| formula | space group | method | total magnetization [μB per formula unit] |
|---|---|---|---|
| Ge4SSe3 | Pmn21, #31 | r2SCANh | 0.00 |